Computed values

| Compound | Symmetry | System | Functional | Remark | Result |
|---|---|---|---|---|---|
| SnKSe2S | P-1, #2 | - | PET-OMat-S (machine-learned potential) | doubtful: it relaxed to a cell whose proportions differ from the given one's by over 8% | average volume per atom 32.7 Å³/atom |
| PbCdF6 | R-3, #148 | - | GGA-PBEsol | - | average volume per atom 12.1 Å³/atom |
| MgLa2FeO6 | C2/m | at 4 GPa | PBEsol+SOC | - | magnetic moment per atom 0.20 μ_B/atom |
| PuBr3-type dysprosium chloride | - | - | r²SCAN+rVV10 | - | bulk elastic modulus 32 GPa |
| InY2LaC | P4/mmm, #123 | - | r²SCAN | - | shortest Y–C bond length 2.48 Å; shortest La–C bond length 2.60 Å; shortest La–In bond length 3.51 Å |
| GaHg2CuTe4 | Pmn21, #31 | temperature: 300 | r²SCAN+rVV10 | - | κL along the highest-κ direction at room temperature (r2SCAN, BTE) 1.29 W/(m K); direction-averaged phonon thermal conductivity of the isotopically pure crystal at room temperature from the Boltzmann transport equation with r2SCAN 1.05 W/(m K); 4ph share of heat-carrying phonon scattering at room temperature in vdW-corrected r2SCAN 27 %; Λ at κ_cum/κL = 0.5 (r2SCAN phonon BTE, 300 K) 28.5 nm; lattice thermal conductivity along the a axis at room temperature from the Boltzmann transport equation with r2SCAN 1.29 W/(m K); b-axis κl at room temperature obtained by solving the BTE with the r²SCAN functional 0.81 W/(m K) |
| Ca4MgAg5 | P4/mmm | - | r²SCAN | - | lightness in the CIE L*a*b* color space 89; a* coordinate in CIELAB color space -2; b* (CIELAB color) 7; C* 7 |
| Ga2VHf2 | P4/mbm, #127 | - | r²SCAN | - | Hf 5d projected DOS at the Fermi level (states/eV per Hf atom) 0.40; V 3d projected DOS at the Fermi level (states/eV per V atom) 0.46; Ga 4s projected DOS at the Fermi level (states/eV per Ga atom) 0.004; Ga 4p projected DOS at the Fermi level (states/eV per Ga atom) 0.11 |